DFT results

1. mullite-type SmMn2O5: r2SCAN+U incompressibility 174 GPa
2. K4Rh3IrS8 (R-3m): DFT-r2SCAN average Bader charge of K 0.79 e, average Bader charge of Rh 0.59 e, average Bader charge of Ir 0.58 e, average Bader charge of S -0.69 e